{"formula": "Ti3MnAl3Ge2", "sg": "P-62m, #189", "xc": "r2SCAN meta-GGA", "main component Vzz of the EFG tensor at Ge [×10²¹ V/m²]": -2.64, "Ge-site field-gradient asymmetry parameter": 0.00, "magnitude of CQ(Ge) [MHz]": 12.5, "highest ν_NQR(Ge) [MHz]": 2.08}
{"formula": "Hf4SnGe", "sg": "P4/mcc", "xc": "r2SCAN meta-GGA", "calculated electronic band gap Eg with SOC included [eV]": 0.00}